{"formula": "orthorhombic RbAgNpS₃", "sg": "Cmcm, orthorhombic", "xc": "r2SCAN+rVV10", "m*h,a [m0]": 1.9, "effective mass of holes in the c direction [m0]": 2.2, "hole eff. mass (b direction) [m0]": 19}
{"formula": "rhombohedral CsLi₂SbI₆", "sg": "R-3, rhombohedral", "xc": "r2SCAN+rVV10", "hole effective mass mh* in the (001) plane [m0]": 1.5, "effective mass of holes in the c direction [m0]": 26}
{"formula": "monoclinic Tl₂Co₃F₈", "sg": "C2/m, monoclinic", "xc": "r2SCAN+U+rVV10", "m* of holes at 5° from the a-axis [m0]": 2.0, "hole eff. mass (b direction) [m0]": 5.9, "effective mass of holes at 5° to the ab-plane normal [m0]": 6.2}
{"formula": "triclinic Na₆(AsF₆)F₆", "sg": "P-1, triclinic", "xc": "r2SCAN", "hole effective mass mh* at 3° to the [011] axis [m0]": 34}
{"formula": "triclinic CsZnVP₆O₁₈", "sg": "P1, triclinic", "xc": "r2SCAN+U", "m* of holes at 12° from the a-axis [m0]": 11, "hole effective mass mh* at 5° to the [111] axis [m0]": 38}
{"formula": "monoclinic cerium orthotantalate", "xc": "r2SCAN+U", "hole effective mass mh* at 2° from [001] [m0]": 38}
{"formula": "tetragonal S₄N₂ (tetrasulphur dinitride)", "sg": "P4₂nm, tetragonal", "xc": "r2SCAN+rVV10", "hole effective mass mh* in the (001) plane [m0]": 15, "effective mass of holes in the c direction [m0]": 7.7}
{"formula": "orthorhombic CsHfON", "sg": "Pca2₁, orthorhombic", "xc": "r2SCAN", "m*h,a [m0]": 1.9, "effective mass of holes in the c direction [m0]": 11, "hole eff. mass (b direction) [m0]": 13}
{"formula": "rhombohedral Rb₆GeCl₈", "sg": "R-3, rhombohedral", "xc": "r2SCAN+rVV10", "hole effective mass mh* in the (001) plane [m0]": 14, "effective mass of holes in the c direction [m0]": 27}
{"formula": "monoclinic SrRuO₃ (monostrontium ruthenate)", "sg": "C2/m, monoclinic", "xc": "r2SCAN", "hole eff. mass (b direction) [m0]": 0.81, "effective mass of holes in the c direction [m0]": 11}
{"formula": "tetragonal Tl₂UOF₅", "sg": "I4mm, tetragonal", "xc": "r2SCAN+rVV10", "hole effective mass mh* in the (001) plane [m0]": 28}
{"formula": "tetragonal Cs₂Ce(AsO₄)₂", "sg": "I4₁/amd, tetragonal", "xc": "r2SCAN", "hole effective mass mh* in the (001) plane [m0]": 2.1, "effective mass of holes in the c direction [m0]": 22}
{"formula": "orthorhombic Ba₃TeS₂", "sg": "Immm, orthorhombic", "xc": "r2SCAN+rVV10", "m*h,a [m0]": 0.37, "effective mass of holes in the c direction [m0]": 1.1, "hole eff. mass (b direction) [m0]": 2.0}
{"formula": "monoclinic MgSn₂Br₆", "sg": "C2/m, monoclinic", "xc": "r2SCAN+rVV10", "m* of holes at 3° from the a-axis [m0]": 0.96, "hole eff. mass (b direction) [m0]": 1.0, "effective mass of holes at 3° to the ab-plane normal [m0]": 5.0}
{"formula": "rhombohedral RbK₂TlBr₆", "sg": "R3, rhombohedral", "xc": "r2SCAN+rVV10", "hole effective mass mh* in the (001) plane [m0]": 20, "effective mass of holes in the c direction [m0]": 24}
{"formula": "Rb2USCl5", "sg": "I4mm", "xc": "r2SCAN+U", "hole effective mass mh* in the (001) plane [m0]": 7.6, "effective mass of holes in the c direction [m0]": 2.3}